Calculated properties

As measured, KAlH4 (Pnma) has a density of 1.24 g/cm³. When alpha-potassium aluminium hydride is calculated with r2SCAN, the density is 1.28 g/cm³, the energy above competing phases is -40 meV/atom and the cohesive energy is 2.57 eV/atom.